Computed values

crystal; space group; case; method; result
Zn4OS3; P-43m; -; r2SCAN meta-GGA; "energy above hull (E_hull) 79 meV/atom; atomisation energy per atom 3.27 eV atom⁻¹; theoretical density 4.47 g/cc"
BaTi6O12; C2/m; -; r²SCAN+U; "number of 5p electrons per barium atom in filled states 5.9; DOS-weighted average of E − E_VBM over occupied Ba 5p states -13.66 eV; number of 3d electrons per titanium atom in filled states 1.9; DOS-weighted average of E − E_VBM over occupied Ti 3d states -5.28 eV; number of 2p electrons per oxygen atom in filled states 5.0; DOS-weighted average of E − E_VBM over occupied O 2p states -5.03 eV"
Ba3MgRu2O9; P63/mmc, no. 194; at 600 K; r2SCAN meta-GGA; "κ_L 2.1 W/mK; isotopically pure lattice thermal conductivity 2.1 W/mK; lattice thermal conductivity including grain-boundary scattering (100 nm grains) 1.8 W/mK; lattice contribution to the thermal diffusivity 0.73 mm²/s; constant-volume heat capacity 2.86 MJ/(m³ K); heat-capacity-weighted anharmonic phonon linewidth as a percentage of frequency 4.1"
LiV4O5F7; P1, no. 1; -; r²SCAN+U; ΔH_f -2.78 eV atom⁻¹
KCe(NH2)4; C2/c, no. 15; -; r2SCAN meta-GGA; saturation magnetic polarisation J_s 0.070 T
(010)-oriented CrSiTeO8 surface; C2221, no. 20; -; r²SCAN+rVV10; "surface ionization potential (semilocal DFT) 9.02 eV; CBM depth below vacuum (semi-local functional) 6.67 eV"
Cs3Ta(O2)4 (cesium tetraperoxotantalate(V)); I-42m, no. 121; -; HSE06 hybrid DFT; "high-frequency relative permittivity 2.67; index of refraction (n) 1.63; refractive index anisotropy (Δn) 0.020; normal-incidence reflectance below the band gap 0.058; electronic polarizability 19.5 Å³ per formula unit"
bilayer LuCl(OH)2 (group 62); -; -; r²SCAN+rVV10; "work of adhesion 0.787 J/m²; tangential interface stiffness (K_t) 50.2 GPa/nm; vdW gap between facing atomic planes 0.919 Å"
Li2AgPtCl8; P-1, no. 2; -; r2SCAN meta-GGA; "energy above hull (E_hull) 56 meV/atom; atomisation energy per atom 2.90 eV atom⁻¹; theoretical density 3.52 g/cc; E_form (SOC) -1.069 eV atom⁻¹"
MnTiO3 (manganese(II) titanate); P-1, no. 2; -; r²SCAN+U; "hole mass 15° off the (010) normal 2.0 m0; m*_h (26° off [1−1−1]) 9.1 m0; m*_h (15° off [101]) 16 m0"
In2Sc3P5; C2/m; -; r2SCAN meta-GGA; calculated E_gap 0.00 eV
MoSiO2; P3m1, no. 156; at 4 GPa; PBEsol+DMFT; "highest long-lived on-site d-electron moment in the paramagnetic (PM) phase 0.072 Bohr magnetons; maximum instantaneous local moment of a d shell 1.617 Bohr magnetons; m*/m_band 1.093"